According to r²SCAN+D4, Si2H3IF4 (R3m) has a mass density of 2.19 g/cc and a signed distance to the hull of all other phases (positive above) of 31 meV/atom.
According to DFT-r2SCAN, ScCrTe3 (scandium chromium telluride) (Fddd, no. 70) has a mass density of 5.59 g/cc, a signed distance to the hull of all other phases (positive above) of 34 meV/atom and an atomization energy per atom of 3.78 eV atom⁻¹.